First-principles data

formula	symmetry	method	remark	result
Cs2RbAuF6	Fm-3m, No. 225	DFT (r2SCAN)	-	formation energy relative to the convex hull 42 meV atom⁻¹; cohesive energy 3.36 eV/atom; ρ_calc 5.16 g/cm3; ΔH_f (incl. SOC) -2.292 eV/atom
SrCaHgPb	F-43m, No. 216	DFT (r2SCAN)	-	formation energy relative to the convex hull 8 meV atom⁻¹; cohesive energy 2.50 eV/atom; ρ_calc 7.20 g/cm3; ΔH_f (incl. SOC) -0.739 eV/atom
TlAgSrF6	P42nm, No. 102	DFT (r2SCAN)	-	formation energy relative to the convex hull 80 meV atom⁻¹; cohesive energy 3.86 eV/atom; ρ_calc 5.37 g/cm3; ΔH_f (incl. SOC) -2.504 eV/atom
CsAlSiO4	Pna21, No. 33	DFT (r2SCAN)	-	formation energy relative to the convex hull 0.0 meV atom⁻¹; cohesive energy 5.94 eV/atom; ρ_calc 3.65 g/cm3
HoAcO3	Pnma, No. 62	DFT (r2SCAN)	4f levels left out	formation energy relative to the convex hull 0.0 meV atom⁻¹; ρ_calc 9.25 g/cm3
Tl3WBr6	P21/c, No. 14	r2SCAN+U+rVV10	-	formation energy relative to the convex hull 0.0 meV atom⁻¹; ρ_calc 6.55 g/cm3
C8H24Cl2S2Sb2Sn	P21/c	r2SCAN+rVV10	-	formation energy relative to the convex hull 110 meV atom⁻¹; cohesive energy 3.69 eV/atom; ρ_calc 2.32 g/cm3; ΔH_f (incl. SOC) -0.208 eV/atom
Na3HoEr2Te6	C2/m, No. 12	r2SCAN+rVV10	4f levels left out	formation energy relative to the convex hull 0.0 meV atom⁻¹; ρ_calc 6.04 g/cm3; ΔH_f (incl. SOC) -1.541 eV/atom
Rb2UBr6	P21/c	r2SCAN+U	-	formation energy relative to the convex hull 0.0 meV atom⁻¹; ρ_calc 4.22 g/cm3
MgCo2Ga2	P4/m	DFT (r2SCAN)	-	formation energy relative to the convex hull 75 meV atom⁻¹; cohesive energy 3.49 eV/atom; ρ_calc 6.93 g/cm3
W2MoTe4Se2	P3m1, No. 156	r2SCAN+rVV10	-	formation energy relative to the convex hull 52 meV atom⁻¹; cohesive energy 4.54 eV/atom; ρ_calc 8.48 g/cm3; ΔH_f (incl. SOC) -0.272 eV/atom
Tl2VCl4	I4/mmm, No. 139	r2SCAN+U+rVV10	-	formation energy relative to the convex hull 26 meV atom⁻¹; ρ_calc 5.28 g/cm3; ΔH_f (incl. SOC) -1.293 eV/atom
Ba2InMoO6	R-3m	r2SCAN+U	-	formation energy relative to the convex hull 73 meV atom⁻¹; ρ_calc 6.48 g/cm3
RhRuTaO6	P42nm, No. 102	DFT (r2SCAN)	-	formation energy relative to the convex hull 25 meV atom⁻¹; cohesive energy 5.92 eV/atom; ρ_calc 8.08 g/cm3; ΔH_f (incl. SOC) -1.837 eV/atom
K3SnBr6	R-3, No. 148	r2SCAN+rVV10	-	formation energy relative to the convex hull 67 meV atom⁻¹; cohesive energy 2.98 eV/atom; ρ_calc 3.21 g/cm3; ΔH_f (incl. SOC) -1.463 eV/atom
K2SrMnF6	P21/c, No. 14	r2SCAN+U	-	formation energy relative to the convex hull 44 meV atom⁻¹; ρ_calc 3.33 g/cm3
Y4OsBr4	C2/c, No. 15	r2SCAN+rVV10	-	formation energy relative to the convex hull 0.0 meV atom⁻¹; cohesive energy 5.01 eV/atom; ρ_calc 5.64 g/cm3; ΔH_f (incl. SOC) -1.459 eV/atom
RbNiCoCl6	P312, No. 149	r2SCAN+U+rVV10	-	formation energy relative to the convex hull 84 meV atom⁻¹; ρ_calc 2.98 g/cm3
K3CuZn2F9	C2/m, No. 12	r2SCAN+U	-	formation energy relative to the convex hull 7 meV atom⁻¹; ρ_calc 4.04 g/cm3
CdMnTeO6	P-31c, No. 163	r2SCAN+U	-	formation energy relative to the convex hull 0.0 meV atom⁻¹; ρ_calc 6.05 g/cm3; ΔH_f (incl. SOC) -1.521 eV/atom
C14H18Br2N2	P1, No. 1	r2SCAN+rVV10	-	formation energy relative to the convex hull 154 meV atom⁻¹; cohesive energy 4.65 eV/atom; ρ_calc 1.71 g/cm3
Sr2BiI	R-3m, No. 166	r2SCAN+rVV10	-	formation energy relative to the convex hull 14 meV atom⁻¹; cohesive energy 3.44 eV/atom; ρ_calc 5.27 g/cm3; ΔH_f (incl. SOC) -1.450 eV/atom
W2O3(PO4)2	Pnma	DFT (r2SCAN)	-	formation energy relative to the convex hull 0.0 meV atom⁻¹; cohesive energy 5.91 eV/atom; ρ_calc 5.06 g/cm3; ΔH_f (incl. SOC) -2.304 eV/atom
NaHgRhF6	P-31c, No. 163	DFT (r2SCAN)	-	formation energy relative to the convex hull 11 meV atom⁻¹; cohesive energy 3.38 eV/atom; ρ_calc 5.87 g/cm3; ΔH_f (incl. SOC) -2.017 eV/atom